First-principles data

* Sc-Pt-Cu compound Sc₄PtCu₃ (P4/mmm): r2SCAN meta-GGA cell volume V 137.0 Å³, number of formula units Z 1
* Al₂Ga₂Sb₃Bi (Pmm2): r2SCAN meta-GGA cell volume V (Z = 1) 239.1 Å³
* In₃Ga₂AsSb₄ (R3m): DFT (PBEsol) cell volume V (hexagonal axes) 926.7 Å³, number of formula units Z 3, volume per atom 30.89 Å³
* K₂HN (R3m): SevenNet-0 (machine-learned potential) cell volume V (hexagonal axes) 246.7 Å³, number of atoms in the cell 12, volume per atom 20.56 Å³
* 3C-SiC: PET-OMat-S (machine-learned potential) cell volume V 83.79 Å³, number of atoms in the cell 8, volume per atom 10.47 Å³
* NbWMo3 (Fmm2): revPBE cell volume V (Z = 4) 329.4 Å³
* Lu₂Si₄TaNbO₁₆ (P4̄m2): DFT (PBEsol) cell volume V 257.5 Å³, number of formula units Z 1
* LaAgSTe (P2₁/c): PBEsol+D3(BJ) cell volume V (16 atoms) 376.4 Å³
* Au4Pb3 (Cmcm): r2SCAN meta-GGA cell volume V (Z = 4) 659.4 Å³
* manganese cadmium oxide Mn₃CdO₄ (Pmmm): MACE-MPA-0 (machine-learned potential) (remark: not the ground state) cell volume V (8 atoms) 97.26 Å³, volume per atom 12.16 Å³
* lutetium bromide LuBr₃ (C2/m): r2SCAN+rVV10 cell volume V (16 atoms) 523.0 Å³
* In4Se3S (Pm): r2SCAN+D3(BJ) cell volume V 230.3 Å³, number of atoms in the cell 8
* inverse Heusler Fe₂CoSi: BEEF-vdW cell volume V (16 atoms) 177.8 Å³
* ScMn6Ga2Ge4 (P6/mmm): r2SCAN meta-GGA cell volume V (13 atoms) 187.1 Å³, volume per atom 14.39 Å³
* B1 MgTe: DFT (PBEsol) cell volume V (Z = 4) 206.0 Å³
* Ba2LiAg3In4 (P-4m2): PET-OMat-S (machine-learned potential) cell volume V 279.5 Å³, number of formula units Z 1
* barium strontium tin antimonide Ba₂SrSn₂Sb₄ (C2/m): DFT (PBEsol) cell volume V 606.5 Å³, number of formula units Z 2
* thallium bismuth indium oxide TlBi₂InO₆ (R3): r2SCAN meta-GGA cell volume V (hexagonal axes, Z = 3) 451.2 Å³
* potassium molybdenum fluoride K₂MoF₆ (C2/m): r2SCAN+U cell volume V (18 atoms) 338.8 Å³
* CoNiSi4 (C2/m): DFT (PBE) cell volume V (24 atoms) 314.5 Å³, volume per atom 13.11 Å³
* (NH₄)₂MoCl₆ (C2/m): r2SCAN+U+rVV10 cell volume V (34 atoms) 476.0 Å³
* copper tantalum oxide Cu₄TaO₄ (P1): r2SCAN meta-GGA cell volume V (Z = 8) 879.8 Å³
* lead tin telluride Pb₄SnTe₅ (Immm): PET-OMAD-S (machine-learned potential) cell volume V (Z = 2) 659.5 Å³
* magnesium indium oxide MgIn₂O₄ (Cmcm): MACE-MPA-0 (machine-learned potential) cell volume V (28 atoms) 336.5 Å³
* silver zinc gallium telluride AgZnGaTe₃ (I4̄2d): r2SCAN+rVV10 cell volume V 1417 Å³, number of atoms in the cell 48
* scandium aluminum phosphide ScAl₄P₅ (I4̄): DFT-LDA cell volume V 418.8 Å³, number of atoms in the cell 20
* beta-LiSn (I41/amd): r2SCAN meta-GGA cell volume V (24 atoms) 507.8 Å³
* ThUO2N2 (R-3m): r2SCAN meta-GGA cell volume V (hexagonal axes, Z = 3) 241.6 Å³, volume per atom 13.42 Å³
* KSn₂AsBr₂ (P6̄m2): DFT (PBEsol) cell volume V (6 atoms) 180.6 Å³
* calcium aluminum oxide CaAl₂O₄ (Fd3̄m): r2SCAN+D3(BJ) cell volume V (Z = 8) 596.8 Å³, volume per atom 10.66 Å³
* Heusler TiCo₂Al: rVV10 cell volume V (16 atoms) 200.1 Å³
* Ru-Pt compound RuPt₂ (C2/m): HSE06 hybrid DFT cell volume V 86.97 Å³, number of formula units Z 2